Formula	Symmetry	Method	Result
Zn₄SSe₂Te	Fmm2, orthorhombic	Stillinger-Weber (force field)	unit cell volume 752.8 Å³; number of formula units Z 4
Ga4NPAs2	P3m1	GGA-PBEsol	volume of the conventional unit cell 152.7 Å³; number of formula units Z 1
HfZrCuAgSn₄	Pmm2, orthorhombic	r²SCAN	unit cell volume (8 atoms) 165.4 Å³
Nb₄FeCu₃	P4/mmm, tetragonal	r²SCAN	unit cell volume (8 atoms) 117.3 Å³
Mn₃FePd₆	Cm, monoclinic	r²SCAN	cell volume V 293.2 Å³; number of formula units Z 2
Ba₅Ga₆O₁₄	P2₁/c, monoclinic	r²SCAN	unit cell volume 804.0 Å³; number of atoms in the cell 50
Hf₃Ge₂	P4/mbm, tetragonal	r²SCAN	unit-cell volume 187.5 Å³; number of formula units Z 2
NaBe₄As₃	P4/mmm, tetragonal	MACE-MPA-0+D3(BJ) (machine-learned potential)	cell volume 124.9 Å³; number of atoms in the cell 8
AgIrF₅	C2/c, monoclinic	r²SCAN	cell volume 419.2 Å³; number of atoms in the cell 28
BePbSSe	R3m	PET-OMAD-S (machine-learned potential)	cell volume (hexagonal axes) 292.0 Å³; number of formula units Z 3; volume per atom 24.33 Å³
zinc-blende BeTe	-	r2SCAN+rVV10	unit cell volume (Z = 4) 179.3 Å³; volume per atom 22.41 Å³
Bi₂Se₂IBr	Pmn2₁, orthorhombic	r²SCAN	volume of the conventional unit cell 400.4 Å³; number of formula units Z 2